| Crystal | Functional | Remark | Result |
|---|---|---|---|
| Co3W/amorphous SiO2 interface | r2SCAN with HSE06 band edges | a learned potential made the glass; doubtful | hole injection barrier 5.059 eV |
| AlBa/amorphous Al2O3 interface | r2SCAN with HSE06 band edges | a learned potential made the glass; doubtful | hole injection barrier 5.10 eV |
| crystalline Cr3Hf/amorphous HfO2 interface, interfacial oxygen 2 nm⁻² | r2SCAN with HSE06 band edges | a learned potential made the glass; doubtful | hole injection barrier 4.224 eV |
| largely disordered Tl/amorphous ZrO2 interface, interfacial oxygen 4.5 nm⁻² | r2SCAN with HSE06 band edges | a learned potential made the glass; doubtful | hole injection barrier 2.88 eV |
| GaN/amorphous Al0.8Ga0.2O1.09N0.27 interface | r2SCAN with hybrid band edges | a learned potential made the glass | valence-band offset (GaN minus Al0.8Ga0.2O1.09N0.27) 0.241 eV |